First-principles data

Formula  Space group  Functional  Result
FrEuCl3 (francium europium chloride)  I4/mcm  r²SCAN+rVV10  shortest Eu–Cl bond length 2.81 Å; shortest Fr–Cl bond length 3.62 Å
Ti-Co-Rh compound Ti3Co2Rh  P4/mmm  DFT (r2SCAN)  shortest Ti–Co bond length 2.58 Å; shortest Ti–Rh bond length 2.67 Å
Ru3GaAl2  Cmmm  DFT (r2SCAN)  shortest Ru–Al bond length 2.58 Å; shortest Ru–Ga bond length 2.58 Å
Er10Mn13C18 (erbium manganese carbide)  I-43m  DFT (r2SCAN)  NN C–C separation 1.39 Å; shortest Mn–C bond length 1.86 Å; NN Mn–Mn separation 2.24 Å; shortest Er–C bond length 2.46 Å